crystal & space group & method & result \\
\hline
yttrium copper tin telluride YCuSnTe₃ & Cmcm, orthorhombic & hybrid DFT (HSE06) & calculated band gap Eg 0.91 eV \\
Hf6Mn3Ni2Ir & Immm & MACE-MPA-0 (machine-learned potential) & volume 16.2 Å³ per atom \\